DFT results

Calculations on trigonal Si$_{3}$Ge$_{2}$Sn (P3m1, no. 156) with GGA-PBEsol yield a conventional cell volume (6 atoms) of 138.3 Å³. Calculations on Mg2C (Fm-3m) with r2SCAN meta-GGA yield a volume of the conventional unit cell of 159.4 Å³, a number of atoms in the cell of 12 and a volume per atom of 13.28 Å³. Calculations on orthorhombic K$_{2}$TeI$_{2}$Br$_{2}$ (Fmmm, no. 69) with GGA-PBEsol yield a volume of the unit cell (28 atoms) of 1062 Å³. With HISS+SOC, we obtain for cubic BaMg (Fd$\bar{3}$m, no. 227) a volume of the unit cell (Z = 8) of 590.2 Å³ and a volume per atom of 36.89 Å³. Calculations on BaLa2O2 (P-3m1) with r2SCAN meta-GGA yield a unit cell volume (5 atoms) of 120.6 Å³. With r²SCAN+rVV10, we obtain for orthorhombic BaMg$_{2}$S$_{3}$ (Immm, no. 71) a unit cell volume of 274.6 Å³, a number of atoms in the cell of 12 and a volume per atom of 22.88 Å³. With r²SCAN+rVV10, we obtain for Bi6Zn2Te4Se2S5 (P-3m1) a unit cell volume (19 atoms) of 536.9 Å³. With rev-vdW-DF2, we obtain for SnO (Pbcm) a volume of the conventional unit cell of 145.2 Å³ and a number of atoms in the cell of 8. With GGA-PBEsol, we obtain for rhombohedral Ti$_{2}$GeC (R$\bar{3}$m, no. 166) a unit cell volume (hexagonal axes, Z = 3) of 157.4 Å³ and a volume per atom of 13.12 Å³. Calculations on rhombohedral Zr$_{3}$Si$_{3}$N$_{8}$ (R$\bar{3}$m, no. 166) with GGA-PBE yield a unit cell volume (hexagonal axes) of 465.5 Å³, a number of atoms in the cell of 42 and a volume per atom of 11.08 Å³. Calculations on CsPaO3 (Pm-3m) with HSE06 hybrid DFT yield a cell volume (5 atoms) of 85.90 Å³ and a volume per atom of 17.18 Å³. With MACE-MPA-0+D3(BJ) (machine-learned potential), we obtain for monoclinic C$_{22}$H$_{8}$NiO$_{6}$S$_{12}$ (P2$_{1}$/c, no. 14) a unit cell volume of 1463 Å³ and a number of formula units Z of 2. With HSEsol, we obtain for monoclinic Ag$_{8}$In$_{8}$AsTe$_{15}$ (C2, no. 5) a unit cell volume of 2065 Å³ and a number of formula units Z of 2. Calculations on monoclinic TlCu$_{3}$O$_{2}$ (P2, no. 3) with MACE-MPA-0+D3(BJ) (machine-learned potential) yield a unit cell volume (Z = 2) of 189.1 Å³ and a volume per atom of 15.76 Å³. With r²SCAN+rVV10, we obtain for CdGe3Br8 (R-3m) a volume of the unit cell (hexagonal axes) of 1050 Å³, a number of atoms in the cell of 36 and a volume per atom of 29.17 Å³. Calculations on tetragonal vanadyl arsenate (P4/n, no. 85) with r²SCAN+U yield a cell volume (Z = 2) of 172.2 Å³.